HSE06+D3(BJ) predicts that C<sub>4</sub>H<sub>6</sub>Se in C2/c, no. 15 has a formation energy from the elements of 0.1 eV atom⁻¹. DFT-PBEsol gives SrMgAl<sub>4</sub> in P6/mmm, no. 191 a formation energy from the elements of -0.1 eV atom⁻¹. BEEF-vdW gives VWIr<sub>2</sub> in Imma, no. 74 a formation energy from the elements of -0.3 eV atom⁻¹. DFT-r2SCAN predicts that Cs<sub>2</sub>KLuH<sub>6</sub> in Fm-3m, no. 225 has a formation energy from the elements of -0.4 eV atom⁻¹. r²SCAN+rVV10 predicts that Pa<sub>2</sub>ICl<sub>8</sub> in C2/m, no. 12 has a formation energy from the elements of -2.0 eV atom⁻¹. BLYP gives Ag<sub>2</sub>SrO<sub>2</sub> in P-3m1, no. 164 a formation energy from the elements of -1.3 eV atom⁻¹. DFT-r2SCAN predicts that LaVO2(IO3)4·H2O in P21 has a formation energy from the elements of -1.1 eV atom⁻¹. PET-OMAD-S (machine-learned potential) predicts that RuAl<sub>7</sub> in Pmmm, no. 47 has a formation energy from the elements of -0.2 eV atom⁻¹.